Simulation summary

Crystal	Space group	Functional	Result
CuSn2	I4/mcm	PET-OMAD-S (machine-learned potential)	cell volume (Z = 4) 242.8 Å³; volume per atom 20.24 Å³
Ca<sub>5</sub>MgSSe<sub>5</sub>	Cm	N12	cell volume (Z = 2) 573.7 Å³; volume per atom 23.90 Å³
CdSnO2	P4mm	SevenNet-0+D3(BJ) (machine-learned potential)	cell volume 62.24 Å³; number of atoms in the cell 4; volume per atom 15.56 Å³
Mg<sub>3</sub>TaN<sub>3</sub> (magnesium tantalum nitride)	Cmcm	r2SCAN+SOC	cell volume 366.3 Å³; number of atoms in the cell 28